First-principles data

At the PET-OMat-S (machine-learned potential) level, Sc5As4Te (space group Immm) shows a unit-cell volume (Z = 2) of 432.7 Å³ and a volume per atom of 21.63 Å³.